Co4 K1 O12 P3 (#58)
functional: DFT-HSE06
calculated band-gap energy: 4.33 eV

La-Mg-Ni-Cd compound LaMgNiCd (#36)
functional: DFT-r2SCAN
imaginary dielectric function ε_2 (interband only) at 3 eV: 11
imaginary dielectric function ε_2 (interband only) at 5 eV: 4.9

melt-quenched amorphous Te33.33O66.67 (at.%), H on the O site, mean over sites, Fermi level at the valence band's top, against H2 molecules and O2 molecules
functional: DFT-r2SCAN
remark: the same calculation in HSE06 failed its lab check; a learned potential made the glass
E_f (q = +1): 0.75 eV
E_f (q = 0): 3.04 eV
E_f (q = -1): 4.45 eV

B7 Ir3 N7 Pt3 Rb2 Te12 Tl1 (#143)
functional: r2SCAN+rVV10
cell volume per atom: 22.9 Å³/atom

zirconium tin selenide (Zr3Sn2Se8) (#12), H interstitial
functional: DD-RSH-CAM
donor level (+1/0) above E_v: 0.85 eV
donor level (+1/0) below E_c: 0.00 eV

Cs3CrS3 (Cmce)
functional: r2SCAN+rVV10
mean Bader effective charge Q_B of Cs: 0.78 e
mean Bader effective charge Q_B of Cr: 1.29 e
mean Bader effective charge Q_B of S: -1.21 e

In5BiS9 (Cm)
functional: DFT (LDA)
calculated band-gap energy: 1.10 eV

barium magnesium antimonide (Ba3Mg2Sb4) (#12), hole transport
functional: r2SCAN + spin-orbit coupling
remark: The undoped crystal's own electrons and holes change the coefficient by 10 μV/K or more up to 10²⁰ per cm³ at 300 K, up to 10²⁰ at 600 K and up to 10²⁰ at 900 K, and the second set's often at heavier doping and lower temperature too. Those values, of which some even have their sign reversed, hang on the overlap, and on giving electrons and holes the same relaxation time. r2SCAN can close a real gap. HSE06 gives these bands no gap
thermopower at 900 K for a doping level of 1e+18 cm⁻³: -28 μV K⁻¹
thermopower at 900 K for a doping level of 1e+19 cm⁻³: -26 μV K⁻¹
thermopower at 900 K for a doping level of 1e+21 cm⁻³: 42 μV K⁻¹

Y-In compound Y2In3 (#64)
functional: DFT-r2SCAN
imaginary dielectric function ε_2 (interband only) at 0.5 eV: 48
imaginary dielectric function ε_2 (interband only) at 0.75 eV: 27
imaginary dielectric function ε_2 (interband only) at 1 eV: 23
imaginary dielectric function ε_2 (interband only) at 1.25 eV: 22
imaginary dielectric function ε_2 (interband only) at 1.5 eV: 19
imaginary dielectric function ε_2 (interband only) at 2 eV: 16

NaAgI6 (P-1)
functional: DFT-PBEsol
Debye temperature from elastic wave velocities: 93.08 K

Fe-Co-Pt compound Fe2Co3Pt2 (#12)
functional: DFT-r2SCAN
net magnetic moment μ: 1.77 μB/atom

sodium hexachloroplumbate(IV) (Na2PbCl6) (#148)
functional: r2SCAN+rVV10
calculated smallest same-k valence-to-conduction gap with SOC: 2.12 eV

dilithium oxalate (Li2C2O4) (#14)
functional: DFT-HSE06
calculated band-gap energy: 5.34 eV

Y-Ni-In compound Y2Ni2In (#65)
functional: DFT-r2SCAN
phonon energy at 50% accumulation of the 77 K electrical resistivity: 13 meV

gadolinium platinum germanide (GdPtGe) (#62)
functional: DFT-r2SCAN
relative change in magnetic moment per unit volumetric strain, (dM/M)/(dV/V): 0.00
bulk modulus of elasticity: 124 GPa

cubic PrH2(111)/trigonal Co2AlSi2(0001) interface
functional: r2SCAN+rVV10
work of separation (WoS): 2.63 J m-2
minimum interfacial distance: 1.78 angstrom
contact potential difference Φ(PrH2) − Φ(Co2AlSi2): -2.19 eV